Cs2Rb4OTe2 (space group C2/m, #12); HSE06 (remark: doubtful: it includes the strain energy of another functional's geometry); mixing energy relative to Cs6OTe2 and Rb6OTe2 in the P-3m1 structure 5.357 meV per atom